DFT results

According to DFT (PBEsol), AlIr₆Nb₂Si₃ (I4mm) has a volume of the conventional unit cell (Z = 2) of 332.7 Å³.
According to r2SCAN meta-GGA, Zn₂Ag₃F₈ (C2/m) has a volume of the unit cell (26 atoms) of 376.0 Å³.
According to DFT (PBEsol), In4B4As3P5 (Pmm2) has a unit cell volume of 294.9 Å³ and a number of formula units Z of 1.
According to PBE+D3, Ga₄InP₅ (I-4m2) has a volume of the unit cell (20 atoms) of 433.5 Å³.
According to DFT-LDA, NbSe2 (P63/mmc) has a volume of the conventional unit cell of 120.5 Å³, a number of formula units Z of 2 and a volume per atom of 20.09 Å³.
According to DFT (PBEsol), indium(III) antimonide (InSb) (Immm) has a cell volume V of 105.7 Å³, a number of formula units Z of 2 and a volume per atom of 26.41 Å³.
At the r2SCAN meta-GGA level, Pt₆MoNb (Pmm2) shows a cell volume V (8 atoms) of 123.4 Å³.
At the TM level, Pd₃Ca₂Sb (R-3m) shows a unit cell volume (hexagonal axes, Z = 3) of 357.7 Å³ and a volume per atom of 19.87 Å³.
At the r2SCAN meta-GGA level, LaIr3Si2 (Imma) shows a cell volume of 399.1 Å³ and a number of formula units Z of 4.
According to DFT (PBEsol), Ba₄SiF₄ (C2/m) has a unit-cell volume (18 atoms) of 502.6 Å³.
According to r2SCAN meta-GGA, Ni₂Mn₃Pa (Amm2) has a unit cell volume of 182.5 Å³ and a number of formula units Z of 2.
At the r2SCAN meta-GGA level, orthorhombic magnesium silicon nitride (Pna2₁) shows a cell volume V (Z = 4) of 169.6 Å³.
According to vdW-DF2, 1T-TiTe2 (P-3m1) has a volume of the conventional unit cell (3 atoms) of 93.86 Å³ and a volume per atom of 31.29 Å³.
At the HSE12 level, PdBa₂Ge (R3m) shows a unit-cell volume (hexagonal axes) of 485.0 Å³ and a number of formula units Z of 3.
At the rVV10 level, Bi₂Pb₂S₃Po₂ (P-3m1) shows a cell volume V of 280.0 Å³ and a number of atoms in the cell of 9.
According to MS2, AlTiSc₂N (P4/mmm) has a cell volume V of 80.06 Å³ and a number of formula units Z of 1.